Computed values

Boltzmann equation in the hybrid HSE06, with Ti's mass set to 178.5 gives Ti<sub>2</sub>V<sub>4</sub>O<sub>9</sub> (space group P-3c1) (temperature: 300, mass of: Ti, mass: 178.5) a mean width of the phonons, as a share of their frequency, at 300 K by the Boltzmann equation in HSE06, with one element's mass changed of 1.41 %, a share of the lattice thermal conductivity that is tunnelling between modes at 300 K by the Boltzmann equation in HSE06, with one element's mass changed of 4.00 %, a share of the heat-carrying phonons' scattering that is by four-phonon collisions at 300 K by the Boltzmann equation in HSE06, with one element's mass changed of 3.5 % and a free path beyond which half of the heat is carried at 300 K by the Boltzmann equation in HSE06, with one element's mass changed of 116.3 nm.